Simulation summary

rock-salt BaO by rigid-ion Morse (force field) -> volume of the conventional unit cell 166.5 Å³, number of atoms in the cell 8
orthorhombic BiLi₄RbCsSb (Pmm2, no. 25) by PBEsol+D3(BJ) -> cell volume V 228.0 Å³, number of formula units Z 1
tetragonal AuCuCs₂Cl₆ (I4/mmm, no. 139) by MACE-MPA-0 (machine-learned potential) -> volume of the conventional unit cell 610.1 Å³, number of atoms in the cell 20
trigonal MgBaS₂O₈ (P-3m1, no. 164) by DFT (PBEsol) -> conventional cell volume (Z = 1) 167.9 Å³
beta-NaS (P6₃/mmc, no. 194) by PET-MAD-S 1.6 (machine-learned potential) -> unit cell volume 175.1 Å³, number of atoms in the cell 8
rhombohedral Ga₂PSb (R3m, no. 160) by DFT (LDA) -> volume of the conventional unit cell (hexagonal axes) 283.7 Å³, number of formula units Z 3
triclinic W₁₂IrAl₇O₄₈ (P1, no. 1) by DFT (r2SCAN) -> unit-cell volume (68 atoms) 1063 Å³
rhombohedral Zn₅Be₂S₄Se₃ (R3m, no. 160) by DFT (PBEsol) -> unit-cell volume (hexagonal axes) 799.9 Å³, number of atoms in the cell 42
tetragonal MoDyO₄ (I4₁/a, no. 88) by DFT (r2SCAN) -> unit cell volume (Z = 4) 297.1 Å³
monoclinic AlIn₂AsN₄ (Pm, no. 6) by DFT (PBEsol) -> unit cell volume (Z = 1) 110.4 Å³, volume per atom 13.80 Å³
Si3Ge2C3 (Fmm2) by DFT (PBEsol) -> unit-cell volume (Z = 4) 421.1 Å³, volume per atom 13.16 Å³
tetragonal Nb₂TaGe₂ (P4/mbm, no. 127) by DFT (PBEsol) -> cell volume 163.1 Å³, number of atoms in the cell 10